compound, space group, theory, result
RbBe2InF8, C2/m, DFT (r2SCAN), effective mass of electrons 0.94 mₑ
trigonal Sr3Ag2Zn2P4, P-3m1, DFT (LDA), average DOS within approximately ±0.4 eV of the Fermi level 0.114 states/eV per atom